Computed values

Mg2Co3Cu [R-3m]; DFT-r2SCAN; logarithmic volume derivative of the magnetic moment 0.92; bulk modulus −V(∂P/∂V) 110 GPa
Rb4Ce3SbSe8 [R-3m]; r2SCAN+rVV10; atomic volume 32.3 Å³/atom
1T-GeI2, (10-10) surface, top layer I, then Ge; r2SCAN+rVV10; direction-averaged surface stress (tensile positive) 0.0 N/m
In2S2Se [R-3m]; r2SCAN+D3(BJ); calculated E_gap 0.69 eV